Simulation summary

formula & symmetry & functional & result \\
\hline
NpLi₆RbO₆ & R3̄m, rhombohedral & r2SCAN+U & magnetic moment at the Np site 1.87 μ_B; magnetic moment at the O site -0.04 μ_B \\
Ni₁₀ZrLa & Pmmm, orthorhombic & r2SCAN meta-GGA & magnetic moment at the La site -0.07 μ_B; magnetic moment at the Zr site -0.11 μ_B \\
Pd₃Na₄KF₁₂ & Im3̄, cubic & r2SCAN meta-GGA & magnetic moment at the Pd site 0.20 μ_B \\
CrYI₆ & C2, monoclinic & r2SCAN+U+rVV10 & magnetic moment at the Cr site 3.20 μ_B \\
CrCuBaTe₃ & Cmcm, orthorhombic & r2SCAN+rVV10 & magnetic moment at the Cu site -0.04 μ_B; magnetic moment at the Cr site 3.38 μ_B \\
IrSr₄Ba & C2/c, monoclinic & r2SCAN meta-GGA & magnetic moment at the Ba site 0.10 μ_B \\
VCe₂Rb₂Se₆ & C2/m, monoclinic & r2SCAN+rVV10 & magnetic moment at the Ce site 0.37 μ_B; magnetic moment at the V site 2.21 μ_B \\
Cr₄CdMgSe₈ & F4̄3m, cubic & r2SCAN meta-GGA & magnetic moment at the Cr site 2.95 μ_B \\
CoMg₂ & I4/mcm, tetragonal & r2SCAN meta-GGA & magnetic moment at the Mg site -0.05 μ_B; magnetic moment at the Co site 1.49 μ_B \\
Al₈Fe₄Sr & I4/mmm, tetragonal & r2SCAN meta-GGA & magnetic moment at the Sr site -0.04 μ_B; magnetic moment at the Fe site 2.24 μ_B \\
Rh₆CrW & P4/mmm, tetragonal & r2SCAN meta-GGA & magnetic moment at the W site 0.08 μ_B; magnetic moment at the Cr site 2.83 μ_B \\
IrNi₁₂Co₃ & P4/mmm, tetragonal & r2SCAN meta-GGA & magnetic moment at the Ir site 0.70 μ_B \\
Rb3ThPu2Se6 & C2/m & r2SCAN+rVV10 & magnetic moment at the Th site 0.06 μ_B; magnetic moment at the Pu site 5.14 μ_B \\
ScZr2Zn9 & R-3m & r2SCAN meta-GGA & magnetic moment at the Sc site 0.16 μ_B; magnetic moment at the Zr site 0.57 μ_B \\
IrCrHf₂ & P4/mmm, tetragonal & r2SCAN meta-GGA & magnetic moment at the Hf site -0.15 μ_B; magnetic moment at the Cr site 1.49 μ_B; magnetic moment at the Ir site 0.05 μ_B \\
Fe₈HfY₃ & R3m, rhombohedral & r2SCAN meta-GGA & magnetic moment at the Hf site -0.84 μ_B \\
NiNaRb₂F₆ & I4/mmm, tetragonal & r2SCAN+U & magnetic moment at the Ni site 0.90 μ_B \\
Y2Sc2Ge2O & I4/mmm & r2SCAN meta-GGA & magnetic moment at the Y site 0.18 μ_B; magnetic moment at the Sc site 0.14 μ_B; magnetic moment at the Ge site -0.05 μ_B \\
Ra₂NpO₁₀P₂ & C2/m, monoclinic & r2SCAN+U & magnetic moment at the Np site 0.80 μ_B \\
FeTiZr & Imma, orthorhombic & r2SCAN meta-GGA & magnetic moment at the Zr site -0.43 μ_B; magnetic moment at the Ti site -0.71 μ_B; magnetic moment at the Fe site 2.17 μ_B \\
ordered Hf₀.₅Zr₀.₅Fe₂ & F4̄3m, cubic & r2SCAN meta-GGA & magnetic moment at the Hf site -0.60 μ_B; magnetic moment at the Zr site -0.69 μ_B; magnetic moment at the Fe site 2.49 μ_B \\
CaNiTiP₃O₁₂ & R3c, rhombohedral & r2SCAN+U & magnetic moment at the Ni site 1.39 μ_B \\
Ni₁₂MnGe₃ & P4/mmm, tetragonal & r2SCAN meta-GGA & magnetic moment at the Mn site 3.60 μ_B \\
Ni2PdTe4 & Fd-3m & r2SCAN meta-GGA & magnetic moment at the Ni site 0.19 μ_B \\